Simulation summary

At the DFT (r2SCAN) level, Tb2Ni2In (Cmmm, orthorhombic) shows an elastic constant (C11) of 117 GPa, an elastic constant (C12) of 70.1 GPa, an elastic constant (C13) of 75.2 GPa, an elastic constant (C22) of 132 GPa, an elastic constant (C23) of 55.4 GPa and an elastic constant (C33) of 112 GPa.
At the r2SCAN+U level, VAs3O9 (Cc) shows an elastic constant (C44) of 35.9 GPa, an elastic constant (C55) of 36.0 GPa, an elastic constant (C66) of 44.7 GPa, an elastic constant (C15) of -13.4 GPa, an elastic constant (C25) of -2.6 GPa and an elastic constant (C35) of -0.4 GPa.
At the r2SCAN+U level, Mg4FeO5 (P-1, triclinic) shows an elastic constant (C44) of 62.9 GPa, an elastic constant (C55) of 108 GPa, an elastic constant (C66) of 81.4 GPa, an elastic constant (C14) of 39.5 GPa, an elastic constant (C15) of 4.6 GPa and an elastic constant (C16) of 0.6 GPa.
According to DFT (r2SCAN), Ca2Ag3Zn2 (C2/m, monoclinic) has an elastic constant (C11) of 73.6 GPa, an elastic constant (C12) of 44.1 GPa, an elastic constant (C13) of 27.1 GPa, an elastic constant (C22) of 84.1 GPa, an elastic constant (C23) of 57.1 GPa and an elastic constant (C33) of 104 GPa.
According to r2SCAN+U, Ca2Fe(PO4)2·4H2O (P-1, triclinic) has an elastic constant (C45) of 2.3 GPa, an elastic constant (C46) of -6.8 GPa and an elastic constant (C56) of -0.2 GPa.
According to r2SCAN+rVV10, C16H4N2S2F6 (P-1, triclinic) has an elastic constant (C44) of 6.2 GPa, an elastic constant (C55) of 7.9 GPa, an elastic constant (C66) of 5.4 GPa, an elastic constant (C14) of 1.9 GPa, an elastic constant (C15) of -0.1 GPa and an elastic constant (C16) of 0.1 GPa.
According to DFT (r2SCAN), ZrWSi (Pnma) has an elastic constant (C11) of 333 GPa, an elastic constant (C12) of 172 GPa, an elastic constant (C13) of 103 GPa, an elastic constant (C22) of 266 GPa, an elastic constant (C23) of 131 GPa and an elastic constant (C33) of 391 GPa.
According to DFT (r2SCAN), Ti4SiB (P4/mcc, tetragonal) has an elastic constant (C11) of 279 GPa, an elastic constant (C12) of 103 GPa, an elastic constant (C13) of 90.1 GPa, an elastic constant (C33) of 296 GPa, an elastic constant (C44) of 123 GPa and an elastic constant (C66) of 104 GPa.
According to r2SCAN+rVV10, Ba2OTe (Cmcm, orthorhombic) has an elastic constant (C11) of 77.7 GPa, an elastic constant (C12) of 39.9 GPa, an elastic constant (C13) of 19.5 GPa, an elastic constant (C22) of 62.1 GPa, an elastic constant (C23) of 20.6 GPa and an elastic constant (C33) of 55.7 GPa.
At the r2SCAN+rVV10 level, C10H5FO3 (P-1, triclinic) shows an elastic constant (C11) of 30.0 GPa, an elastic constant (C12) of 14.2 GPa, an elastic constant (C13) of 11.9 GPa, an elastic constant (C22) of 22.4 GPa, an elastic constant (C23) of 5.9 GPa and an elastic constant (C33) of 43.9 GPa.
At the DFT (r2SCAN) level, Na3CaB5O10 (P-1, triclinic) shows an elastic constant (C11) of 53.4 GPa, an elastic constant (C12) of 39.4 GPa, an elastic constant (C13) of 42.2 GPa, an elastic constant (C22) of 75.0 GPa, an elastic constant (C23) of 45.5 GPa and an elastic constant (C33) of 125 GPa.
According to r2SCAN+rVV10, Sr2ZnSb2 (Cmc21, orthorhombic) has an elastic constant (C11) of 87.2 GPa, an elastic constant (C12) of 28.6 GPa, an elastic constant (C13) of 27.4 GPa, an elastic constant (C22) of 65.6 GPa, an elastic constant (C23) of 27.2 GPa and an elastic constant (C33) of 41.3 GPa.
According to r2SCAN+U, Ba2Fe7O18 (P-1, triclinic) has an elastic constant (C24) of 3.9 GPa, an elastic constant (C25) of 0.0 GPa, an elastic constant (C26) of -0.6 GPa, an elastic constant (C34) of -20.7 GPa, an elastic constant (C35) of -19.1 GPa and an elastic constant (C36) of 1.8 GPa.
At the DFT (r2SCAN) level, Mg5Pt6Cu (Immm, orthorhombic) shows an elastic constant (C44) of 87.0 GPa, an elastic constant (C55) of 91.5 GPa and an elastic constant (C66) of 87.8 GPa.
At the DFT (r2SCAN) level, Pd4Cu4Au (I4/mmm, tetragonal) shows an elastic constant (C11) of 262 GPa, an elastic constant (C12) of 98.7 GPa, an elastic constant (C13) of 151 GPa, an elastic constant (C33) of 217 GPa, an elastic constant (C44) of 76.6 GPa and an elastic constant (C66) of 22.7 GPa.
At the r2SCAN+rVV10 level, C4H2N5NaO (P21/c, monoclinic) shows an elastic constant (C46) of 1.5 GPa.